{"compound": "Pt5Ga", "space_group": "C2/m", "method": "BEEF-vdW", "density of states within about 0.2 eV of the Fermi level [states/eV per atom]": 0.901}